Computed values

Compound	Space group	Method	Result
TiP-type HfP	P63/mmc	r²SCAN	product of λ and the phonons' mean square energy in r2SCAN 149 meV²; logarithmic mean energy of the phonons that couple in r2SCAN 16.3 meV
FeB-type HfSi	Pnma	r²SCAN	product of λ and the phonons' mean square energy in r2SCAN 111 meV²; logarithmic mean energy of the phonons that couple 20.6 meV